{"formula": "CdZn3Hg2S5Se", "sg": "Cm", "xc": "PET-MAD-S 1.6 (machine-learned potential)", "unit-cell volume (Z = 2) [Å³]": 552.3, "volume per atom [Å³]": 23.01}
{"formula": "Ga4Al3NAs6", "sg": "#160", "xc": "DFT (r2SCAN)", "volume of the conventional unit cell (hexagonal axes) [Å³]": 880.3, "number of atoms in the cell": 42}
{"formula": "Cs2PbMgBr6", "sg": "#225", "xc": "r2SCAN+rVV10", "cell volume (40 atoms) [Å³]": 1408}
{"formula": "HfNi2Sb", "sg": "P63/mmc", "xc": "DFT (PBEsol)", "unit cell volume (Z = 2) [Å³]": 122.3}
{"formula": "NaAlP2Se6", "sg": "#5", "xc": "rVV10", "cell volume (Z = 2) [Å³]": 500.7}
{"formula": "PtPd3Ge4", "sg": "Pm", "xc": "DFT (PBEsol)", "unit cell volume [Å³]": 127.2, "number of formula units Z": 1}
{"formula": "Sn3SeTe2", "sg": "Immm", "xc": "PET-OMAD-S (machine-learned potential)", "volume of the unit cell [Å³]": 353.2, "number of atoms in the cell": 12}
{"formula": "TaWSi4", "sg": "Cmmm", "xc": "DFT (PBE)", "unit cell volume (Z = 2) [Å³]": 170.6}
{"formula": "CrSeI", "sg": "#59", "xc": "r2SCAN+rVV10", "volume of the conventional unit cell (Z = 2) [Å³]": 164.5, "volume per atom [Å³]": 27.41}
{"formula": "full-Heusler Pd2TiSn", "xc": "DFT (PBE)", "conventional cell volume (16 atoms) [Å³]": 270.7}
{"formula": "Ga2BAs3", "sg": "#156", "xc": "DFT (PBE)", "conventional cell volume [Å³]": 122.5, "number of atoms in the cell": 6}
{"formula": "TiVRh6", "sg": "#123", "xc": "DFT (r2SCAN)", "unit cell volume [Å³]": 109.5, "number of formula units Z": 1}